Task: estimate the r2SCAN+rVV10 result for Bi4SSeTe4 in R3m (-2% uniaxial strain along [11-20]).
Answer: average lateral strain 0.674 %

Q: What does HSE06+D3 give for ZrMo2O8 (zirconium molybdenum oxide) in P-3m1 (uniaxial strain ε = +1% along [1-100])?
A: The average lateral strain is -0.558 %.